Calculated properties

- S_N at the HfN(111)/GaN(0001) interface, 2.85 × 10¹⁴ atoms per square centimeter: HSE (remark: a lone dopant may differ; an idealized interface; the same calculation in r2SCAN failed its lab check on Si and Ge) energy relative to the main interface site (in place of N, in the interior of GaN) 1.09 eV, energy relative to the main interface site (in place of N, in the fourth atomic layer of GaN) 0.62 eV, energy relative to the main interface site (in place of N, in the second atomic layer of GaN) 0.11 eV, energy relative to the main interface site (in place of N, in the first atomic layer of HfN) 0.00 eV, energy relative to the main interface site (in place of N, in the interior of HfN) 1.15 eV
- Mn incorporated on Ga or In sites at the In$_{0.25}$Ga$_{0.75}$N/GaN(0001) heterojunction interface, 2.85 × 10¹⁴ atoms per square centimeter: r²SCAN (remark: a nearly equal site gives another shift) energy relative to the main interface site (in place of Ga, in the interior of In0.25Ga0.75N) -0.04 eV
- O as an interstitial at the interface of NiSi(101) on Si(111), 1.95×10¹⁴ per cm²: HSE (remark: another sort of site lies lower; an idealized interface; the same calculation in r2SCAN failed its lab check) energy relative to the main interface site (as an interstitial, in the interior of Si) 0.58 eV, energy relative to the main interface site (as an interstitial, in the interface) 0.00 eV, energy relative to the main interface site (in place of Si, in the first atomic layer of NiSi) -0.04 eV, energy relative to the main interface site (as an interstitial, in the interior of NiSi) 3.15 eV
- W_Ti substitutional defect at the C54 TiSi$_2$(010)/Si(001) interface, 1.35 × 10¹⁴ atoms per square centimeter: HSE (remark: the contact is strongly strained; an idealized interface; the same calculation in r2SCAN failed its lab check) energy relative to the main interface site (in place of Ti, in the second atomic layer of C54-TiSi2) 0.00 eV, energy relative to the main interface site (in place of Ti, in the interior of C54-TiSi2) -0.01 eV
- substitutional In on Ge or Si sites at the Si$_{0.5}$Ge$_{0.5}$/Si(111) interface, 1.95 × 10¹⁴ atoms per square centimeter: r²SCAN (remark: the alloy is an ordered stand-in) energy relative to the main interface site (in place of Si, in the interior of Si) 0.23 eV, energy relative to the main interface site (in place of Si, in the sixth atomic layer of Si) 0.23 eV, energy relative to the main interface site (in place of Si, in the third atomic layer of Si) 0.21 eV, energy relative to the main interface site (in place of Si, in the first atomic layer of Si) 0.14 eV, energy relative to the main interface site (in place of Ge, in the first atomic layer of Si0.5Ge0.5) 0.04 eV, energy relative to the main interface site (in place of Si, in the first atomic layer of Si0.5Ge0.5) 0.03 eV
- Sn in place of Si at the interface of TiSi(001) on Si(111), 1.95×10¹⁴ per cm²: HSE (remark: the contact is strongly strained; an idealized interface; the same calculation in r2SCAN failed its lab check) energy relative to the main interface site (in place of Si, in the interior of Si) 0.46 eV, energy relative to the main interface site (in place of Si, in the third atomic layer of Si) 0.39 eV, energy relative to the main interface site (in place of Si, in the first atomic layer of Si) 0.00 eV, energy relative to the main interface site (in place of Si, in the interior of TiSi) 1.08 eV
- Sb_Si at the PtSi(110)/Si(111) interface, 1.3 × 10¹⁴ atoms per square centimeter: HSE (remark: an idealized interface; the same calculation in r2SCAN failed its lab check) energy relative to the main interface site (in place of Si, in the interior of Si) 1.18 eV, energy relative to the main interface site (in place of Si, in the third atomic layer of Si) 0.80 eV, energy relative to the main interface site (in place of Si, in the first atomic layer of PtSi) 0.00 eV, energy relative to the main interface site (in place of Si, in the interior of PtSi) 1.53 eV
- carbon substituting for arsenic at the Pt(001)/GaAs(001) interface, 1.56 × 10¹⁴ atoms per square centimeter: HSE (remark: an idealized interface; the same calculation in r2SCAN failed its lab check on Si and Ge) energy relative to the main interface site (in place of As, in the interior of GaAs) 0.89 eV, energy relative to the main interface site (in place of As, in the fourth atomic layer of GaAs) 0.49 eV, energy relative to the main interface site (in place of As, in the second atomic layer of GaAs) 0.00 eV
- Sb_Si at the TiSi(101)/Si(001) interface, 1.69 × 10¹⁴ atoms per square centimeter: HSE (remark: a nearly equal site gives another shift; an idealized interface; the same calculation in r2SCAN failed its lab check) energy relative to the main interface site (in place of Si, in the interior of Si) 0.84 eV, energy relative to the main interface site (in place of Si, in the third atomic layer of Si) 0.35 eV, energy relative to the main interface site (in place of Si, in the second atomic layer of Si) 0.00 eV, energy relative to the main interface site (in place of Si, in the first atomic layer of TiSi) 0.02 eV, energy relative to the main interface site (in place of Si, in the interior of TiSi) 1.38 eV
- Si-on-Si$_{0.75}$Ge$_{0.25}$(001) heterojunction with B incorporated on an interfacial Ge or Si lattice site, 1.66 × 10¹⁴ atoms per square centimeter: r²SCAN (remark: the alloy is an ordered stand-in) energy relative to the main interface site (in place of Si, in the first atomic layer of Si) 0.04 eV, energy relative to the main interface site (in place of Si, in the second atomic layer of Si) 0.04 eV, energy relative to the main interface site (in place of Si, in the interior of Si) 0.09 eV